First-principles data

crystal, space group, case, functional, result
Y2ZnS, Cmcm, -, r²SCAN, magnetic moment 0.0 μB/atom
K6CdO4, P6_3mc, -, r²SCAN, isochoric specific heat at 298 K 0.618 J/(g K)
CaNiIn2, Cmcm, -, r²SCAN, rms displacement along one axis at 0 K (Ca) 0.054 Å; rms displacement along one axis at 0 K (Ni) 0.047 Å; rms displacement along one axis at 0 K (In) 0.040 Å
CdAl4Sb4S, R3m, "iron dopant on an aluminum site (Fe_Al), Wyckoff 3a (0, 0, 0.39), at the chemical potential limit that most favors the defect", r2SCAN+rVV10 with HSE06 band edges, formation energy with Fermi level in mid gap 1.65 eV